Simulation summary

r2SCAN meta-GGA gives K3Sc3ZrS8 [R-3m] an energy spacing of the two uppermost valence bands of 0.00 eV.

r2SCAN meta-GGA predicts that the zinc manganese aluminum sulfide Zn2MnAl3S8 [R-3m, no. 166] (T = 600 K) has an upper cut-off frequency enclosing 50% of the integrated spectral thermal conductivity κ(ω) for 100 nm grains of 78 cm⁻¹ and an upper cut-off frequency enclosing 90% of the integrated spectral thermal conductivity κ(ω) for 100 nm grains of 200 cm⁻¹.